| compound | symmetry | theory | result |
|---|---|---|---|
| Ru₂CaGeC | Cmcm | r2SCAN meta-GGA | volume of the unit cell (20 atoms) 314.6 Å³; volume per atom 15.73 Å³ |
| ThY₂CaTe₆ | Fdd2 | r2SCAN+rVV10 | unit cell volume (Z = 8) 2877 Å³ |
| Heusler SnCo₂Fe | Fm3̄m | PET-OMat-S (machine-learned potential) | volume of the unit cell 214.7 Å³; number of atoms in the cell 16 |
| AuCs₄Br₃ | Cmmm | BEEF-vdW | unit cell volume (Z = 2) 843.8 Å³; volume per atom 52.74 Å³ |
| Ga₅IrFe₄ | P4/mmm | SevenNet-l3i5 (machine-learned potential) | volume of the conventional unit cell (10 atoms) 127.1 Å³ |
| Co₂Tl₂O₃ | P4₃2₁2 | PBE+U | unit cell volume (28 atoms) 446.9 Å³; volume per atom 15.96 Å³ |
| K₃F₇ | C2/m | r2SCAN+rVV10 | unit-cell volume 299.4 Å³; number of atoms in the cell 20 |
| ZnCoZr₃ | Cmc2₁ | r2SCAN meta-GGA | cell volume V (80 atoms) 1498 Å³ |